Computed values

SrMgPd2Zn2 in P-3m1
functional: HISS
conventional cell volume (6 atoms): 124.2 Å³

La2Rh3Ag in R-3m
functional: r2SCAN+D3(BJ)-ATM
conventional cell volume (hexagonal axes): 346.6 Å³
number of formula units Z: 3

YAl in Pm-3m
functional: DFT (LDA)
conventional cell volume: 44.05 Å³
number of atoms in the cell: 2

monoclinic CdSnBiSb in Cm
functional: HISS
conventional cell volume: 288.1 Å³
number of formula units Z: 2

trigonal ordered Mg0.5Zn0.5S0.75Se0.25 in P3m1
functional: DFT-PBEsol
conventional cell volume (8 atoms): 173.1 Å³

FeSe2 in P1
functional: DFT-r2SCAN
conventional cell volume (Z = 8): 568.6 Å³

orthorhombic CeBr2Cl in Cmcm
functional: r2SCAN+rVV10
conventional cell volume: 467.2 Å³
number of atoms in the cell: 16

hexagonal Hf2NiS in P63/mmc
functional: DFT-r2SCAN
conventional cell volume: 141.2 Å³
number of formula units Z: 2
volume per atom: 17.65 Å³

tetragonal Pd4Ag2P in P4/mmm
functional: DFT-PBEsol
conventional cell volume: 106.4 Å³
number of atoms in the cell: 7

orthorhombic NaScO2 in Cmme
functional: r2SCAN+rVV10
conventional cell volume: 721.9 Å³
number of atoms in the cell: 64
volume per atom: 11.28 Å³

orthorhombic TlAl7Cr8Sb8O48 in Cmm2
functional: DFT-r2SCAN
conventional cell volume: 1464 Å³
number of atoms in the cell: 144

tetragonal Co2NiB in I-4
functional: DFT-r2SCAN
conventional cell volume (32 atoms): 292.4 Å³

cubic boron nitride in F-43m
functional: DFT-PBE
conventional cell volume (8 atoms): 47.75 Å³

B2 ScRu in Pm-3m
functional: DFT-PBE
conventional cell volume: 33.10 Å³
number of atoms in the cell: 2

trigonal Hg2AsCl in P3m1
functional: PBE+D3(BJ)
conventional cell volume (Z = 1): 107.1 Å³
volume per atom: 26.78 Å³

hexagonal Th3RhIr2P3 in P63/mmc
functional: DFT-r2SCAN
conventional cell volume (Z = 2): 357.7 Å³
volume per atom: 19.87 Å³

tetragonal Rb3VO8 in I-42m
functional: DFT-r2SCAN
conventional cell volume (24 atoms): 381.6 Å³

cubic ordered MgSe0.75S0.25 in Pm-3m
functional: DFT-r2SCAN
conventional cell volume (8 atoms): 157.4 Å³

KCu3S2 in C2/m
functional: r2SCAN+rVV10
conventional cell volume: 416.9 Å³
number of formula units Z: 4
volume per atom: 17.37 Å³

CoPd in P-6m2
functional: DFT-PBE
conventional cell volume (2 atoms): 26.72 Å³

ScVO4 in P2/c
functional: DFT-r2SCAN
conventional cell volume: 122.4 Å³
number of atoms in the cell: 12

HfONH in Pnma
functional: DFT-r2SCAN
conventional cell volume (Z = 4): 150.1 Å³

β-elemental tin in I41/amd
functional: PET-MAD-S 1.6 (machine-learned potential)
conventional cell volume: 110.3 Å³
number of atoms in the cell: 4

MnP-type molybdenum monoarsenide
functional: DFT-HSE06
conventional cell volume (8 atoms): 127.0 Å³